crystal  symmetry  functional  result
Bi2MoO6  I-42m  r2SCAN  quadrupole coupling size (Mo) 3.24 MHz; highest NQR line (Mo) 0.973 MHz
tetragonal Ti4MoSe4  No. 87  r2SCAN  quadrupole coupling size (Mo) 6.28 MHz; highest NQR line (Mo) 1.88 MHz; field gradient Vzz (Se) 8.40 ×10²¹ V/m²; field gradient's asymmetry (Se) 0.25
monoclinic C6H8CuIN2  No. 14  r2SCAN+rVV10  quadrupole coupling size (I) 447 MHz; highest NQR line (I) 119 MHz
orthorhombic Sr5Ca2Sn3N2  No. 65  r2SCAN  quadrupole coupling size (N) 0.940 MHz; highest NQR line (N) 0.729 MHz
Mg2Rh5ZnSi2  P4/mbm  r2SCAN  quadrupole coupling size (Zn) 2.72 MHz; highest NQR line (Zn) 0.816 MHz; field gradient Vzz (Si) 1.36 ×10²¹ V/m²; field gradient's asymmetry (Si) 0.62
monoclinic Zr2SbSe6  No. 12  r2SCAN+rVV10  quadrupole coupling size (Sb) 70.2 MHz; highest NQR line (Sb) 21.0 MHz
triclinic Ti6CoN  No. 2  r2SCAN  quadrupole coupling size (N) 0.557 MHz; highest NQR line (N) 0.538 MHz
tetragonal TiTa3Nb4  No. 123  r2SCAN  quadrupole coupling size (Nb) 17.2 MHz; highest NQR line (Nb) 2.63 MHz
hexagonal KNi2In9  No. 191  r2SCAN  quadrupole coupling size (Ni) 4.40 MHz; highest NQR line (Ni) 2.20 MHz
tetragonal MgTi  No. 129  r2SCAN  quadrupole coupling size (Ti) 3.83 MHz; highest NQR line (Ti) 0.820 MHz
monoclinic NH4La(C2O4)2  No. 14  r2SCAN+rVV10  quadrupole coupling size (La) 48.4 MHz; highest NQR line (La) 10.3 MHz
SmVO4  I41/a  r2SCAN  quadrupole coupling size (O) 1.82 MHz; highest NQR line (O) 0.518 MHz